Calculated properties

Within r2SCAN with HSE06 band edges, interstitial Ge in MgGeP2 [I-42d] is found to have a (+2/+1) thermodynamic transition level above the valence band edge of 0.78 eV and a (+2/+1) thermodynamic transition level below the conduction band edge of 1.33 eV.
Within r2SCAN+rVV10, a-(Bi2O3)0.379(PbO)0.621 (remark: a learned potential made the glass; the cells have voids) is found to have a density d of 8.23 g/cm3.
Cu2MgGaS4 [I-42m] was studied in HSE06, where its computed energy band gap equals 0.00 eV.
TiMnP [P-62m] was studied in r2SCAN, where its max. atomic moment equals 2.25 μB, its net magnetization equals 0.00 T, its absolute value of the spin polarization at EF equals 0.00 % and its E(lowest non-FM order) − E(FM) equals -102 meV per magnetic atom.